First-principles data

ScTiPt2 [Pmmn]
functional: r²SCAN
magnetic moment per formula unit: 0.00 μB

praseodymium disilicide [I4_1/amd]
functional: r²SCAN
remark: 4f moments left out
magnetic moment: 0.00 μB/formula unit